Calculated properties

Task: estimate the r2SCAN meta-GGA result for a neutral vacancy on the N sublattice (VN) (site 1 of 2) in B5N2PAs2 (Cm) (simulation box of 30 atoms).
Answer: average outward movement of the atoms coordinating the defect site 0.265 Å and maximum host-atom displacement Δr_max 0.522 Å